Calculated properties

PBE gives CoNiAl₂ intermetallic in P4/mmm a unit-cell volume of 47.68 Å³ and a number of formula units Z of 1.